First-principles data

Ti4GaC3 in P6_3/mmc was studied in DFT (r2SCAN), where its Ti 3d partial density of states at the Fermi level per eV per Ti atom equals 0.36, its Ga 4s partial density of states at the Fermi level per eV per Ga atom equals 0.024, its Ga 4p partial density of states at the Fermi level per eV per Ga atom equals 0.16 and its C 2p partial density of states at the Fermi level per eV per C atom equals 0.029.
Within DFT (r2SCAN), UNpSbN2 in I4mm is found to have a U 6d partial density of states at the Fermi level per eV per U atom of 0.016, a U 5f partial density of states at the Fermi level per eV per U atom of 0.16, a Np 6d partial density of states at the Fermi level per eV per Np atom of 0.025, a Np 5f partial density of states at the Fermi level per eV per Np atom of 0.17, a Sb 5s partial density of states at the Fermi level per eV per Sb atom of 0.003 and a Sb 5p partial density of states at the Fermi level per eV per Sb atom of 0.083.
Within DFT (r2SCAN), ScMgAu4 in C2/m is found to have a Sc 3d partial density of states at the Fermi level per eV per Sc atom of 0.83 and an Au 5d partial density of states at the Fermi level per eV per Au atom of 0.047.
Sr2SnSb4 in P-4m2 was studied in r²SCAN+rVV10, where its Sr 4d partial density of states at the Fermi level per eV per Sr atom equals 0.25, its Sn 5s partial density of states at the Fermi level per eV per Sn atom equals 0.032, its Sn 5p partial density of states at the Fermi level per eV per Sn atom equals 0.018, its Sb 5s partial density of states at the Fermi level per eV per Sb atom equals 0.016 and its Sb 5p partial density of states at the Fermi level per eV per Sb atom equals 0.23.